{"formula": "InTaO3", "sg": "C2/m", "xc": "DFT-r2SCAN", "∂E_g/∂p [meV/GPa]": -208, "calculated band gap volume deformation potential [eV]": 5.02, "calculated slope of the minimum direct gap vs. ln(V/V_0) [eV]": 5.05, "K [GPa]": 24.1}
{"formula": "ZnIn2Se2S2", "sg": "C2", "xc": "r2SCAN+rVV10", "∂E_g/∂p [meV/GPa]": 24.1, "calculated band gap volume deformation potential [eV]": -0.96, "calculated slope of the minimum direct gap vs. ln(V/V_0) [eV]": -0.96, "K [GPa]": 39.8}
{"formula": "SrCaCoF6", "sg": "P-31c", "xc": "r2SCAN+U", "∂E_g/∂p [meV/GPa]": -9.0, "calculated band gap volume deformation potential [eV]": 0.55, "calculated slope of the minimum direct gap vs. ln(V/V_0) [eV]": 0.47, "logarithmic volume derivative of the magnetic moment": 0.00, "K [GPa]": 61.8}
{"formula": "SrB2TeO6", "sg": "R-3", "xc": "DFT-r2SCAN", "∂E_g/∂p [meV/GPa]": 5.6, "calculated band gap volume deformation potential [eV]": -0.57, "calculated slope of the minimum direct gap vs. ln(V/V_0) [eV]": -0.57, "K [GPa]": 101}
{"formula": "Ca2LaRuO6", "sg": "Pc", "xc": "DFT-r2SCAN", "∂E_g/∂p [meV/GPa]": -5.8, "calculated band gap volume deformation potential [eV]": 0.82, "calculated slope of the minimum direct gap vs. ln(V/V_0) [eV]": 0.87, "logarithmic volume derivative of the magnetic moment": 0.10, "K [GPa]": 141}
{"formula": "RbCd(CO3)F", "sg": "P-6m2", "xc": "DFT-r2SCAN", "∂E_g/∂p [meV/GPa]": 80.4, "calculated band gap volume deformation potential [eV]": -5.38, "calculated slope of the minimum direct gap vs. ln(V/V_0) [eV]": -5.39, "K [GPa]": 66.9}
{"formula": "CsYTe3O8", "sg": "R-3", "xc": "DFT-r2SCAN", "∂E_g/∂p [meV/GPa]": -12.5, "calculated band gap volume deformation potential [eV]": 0.60, "calculated slope of the minimum direct gap vs. ln(V/V_0) [eV]": 0.69, "K [GPa]": 48.0}
{"formula": "C4H8AgNO3S2", "sg": "P21/c", "xc": "r2SCAN+rVV10", "∂E_g/∂p [meV/GPa]": -140, "calculated band gap volume deformation potential [eV]": 2.09, "calculated slope of the minimum direct gap vs. ln(V/V_0) [eV]": 2.09, "K [GPa]": 15.0}
{"formula": "Cs2Cu3TiF12", "sg": "P21/c", "xc": "DFT-r2SCAN", "∂E_g/∂p [meV/GPa]": -38.2, "calculated band gap volume deformation potential [eV]": 1.20, "calculated slope of the minimum direct gap vs. ln(V/V_0) [eV]": 1.24, "logarithmic volume derivative of the magnetic moment": -0.07, "K [GPa]": 31.5}
{"formula": "Y3O3Se", "sg": "R-3", "xc": "DFT-r2SCAN", "∂E_g/∂p [meV/GPa]": 28.5, "calculated band gap volume deformation potential [eV]": -3.00, "calculated slope of the minimum direct gap vs. ln(V/V_0) [eV]": -2.70, "K [GPa]": 105}
{"formula": "Na2CaV4O12", "sg": "P4/nbm", "xc": "DFT-r2SCAN", "∂E_g/∂p [meV/GPa]": -6.5, "calculated band gap volume deformation potential [eV]": 0.32, "calculated slope of the minimum direct gap vs. ln(V/V_0) [eV]": 0.32, "K [GPa]": 49.1}
{"formula": "ZrVO4", "sg": "P2/c", "xc": "r2SCAN+U", "∂E_g/∂p [meV/GPa]": -3.7, "calculated band gap volume deformation potential [eV]": 0.85, "calculated slope of the minimum direct gap vs. ln(V/V_0) [eV]": 1.10, "logarithmic volume derivative of the magnetic moment": 0.39, "K [GPa]": 232}
{"formula": "Sr2CaMoN4", "sg": "Pmn21", "xc": "DFT-r2SCAN", "∂E_g/∂p [meV/GPa]": 26.9, "calculated band gap volume deformation potential [eV]": -1.97, "calculated slope of the minimum direct gap vs. ln(V/V_0) [eV]": -1.01, "K [GPa]": 73.3}
{"formula": "Ca7CuPt2O12", "sg": "C2", "xc": "DFT-r2SCAN", "∂E_g/∂p [meV/GPa]": -3.4, "calculated band gap volume deformation potential [eV]": 0.39, "calculated slope of the minimum direct gap vs. ln(V/V_0) [eV]": 0.02, "logarithmic volume derivative of the magnetic moment": 0.11, "K [GPa]": 116}
{"formula": "K2Fe(SO4)2·2H2O", "sg": "P-1", "xc": "r2SCAN+U", "∂E_g/∂p [meV/GPa]": -15.5, "calculated band gap volume deformation potential [eV]": 0.57, "calculated slope of the minimum direct gap vs. ln(V/V_0) [eV]": 0.53, "logarithmic volume derivative of the magnetic moment": 0.00, "K [GPa]": 36.7}
{"formula": "CsCaVS4", "sg": "P21/m", "xc": "r2SCAN+rVV10", "∂E_g/∂p [meV/GPa]": -60.8, "calculated band gap volume deformation potential [eV]": 1.31, "calculated slope of the minimum direct gap vs. ln(V/V_0) [eV]": 0.55, "K [GPa]": 21.5}
{"formula": "KAuS5", "sg": "Ibam", "xc": "DFT-r2SCAN", "∂E_g/∂p [meV/GPa]": -33.8, "calculated band gap volume deformation potential [eV]": 0.49, "calculated slope of the minimum direct gap vs. ln(V/V_0) [eV]": 0.92, "K [GPa]": 14.5}
{"formula": "lead bromapatite (Pb5(PO4)3Br)", "xc": "DFT-r2SCAN", "∂E_g/∂p [meV/GPa]": -33.4, "calculated band gap volume deformation potential [eV]": 1.89, "calculated slope of the minimum direct gap vs. ln(V/V_0) [eV]": 1.17, "K [GPa]": 56.7}
{"formula": "V3O6(AsO4)", "sg": "P-4m2", "xc": "r2SCAN+rVV10", "∂E_g/∂p [meV/GPa]": -19.4, "calculated band gap volume deformation potential [eV]": 0.91, "calculated slope of the minimum direct gap vs. ln(V/V_0) [eV]": 0.91, "K [GPa]": 46.7}
{"formula": "Ba3Sn2P4", "sg": "P21/c", "xc": "r2SCAN+rVV10", "∂E_g/∂p [meV/GPa]": -17.8, "calculated band gap volume deformation potential [eV]": 0.76, "calculated slope of the minimum direct gap vs. ln(V/V_0) [eV]": 0.85, "K [GPa]": 42.9}
{"formula": "C7H14N4O5S", "sg": "P1", "xc": "r2SCAN+rVV10", "∂E_g/∂p [meV/GPa]": -28.0, "calculated band gap volume deformation potential [eV]": 0.65, "calculated slope of the minimum direct gap vs. ln(V/V_0) [eV]": 0.51, "K [GPa]": 23.2}
{"formula": "KCaF3 fluoroperovskite", "sg": "Pm-3m", "xc": "DFT-r2SCAN", "∂E_g/∂p [meV/GPa]": 88.4, "calculated band gap volume deformation potential [eV]": -4.84, "calculated slope of the minimum direct gap vs. ln(V/V_0) [eV]": -4.21, "K [GPa]": 54.8}
{"formula": "BAsO3", "sg": "P-1", "xc": "r2SCAN+rVV10", "∂E_g/∂p [meV/GPa]": -89.8, "calculated band gap volume deformation potential [eV]": 2.07, "K [GPa]": 23.0}
{"formula": "AgAlP2S6", "sg": "Fdd2", "xc": "DFT-r2SCAN", "∂E_g/∂p [meV/GPa]": -13.3, "calculated band gap volume deformation potential [eV]": 0.32, "calculated slope of the minimum direct gap vs. ln(V/V_0) [eV]": 0.17, "K [GPa]": 23.8}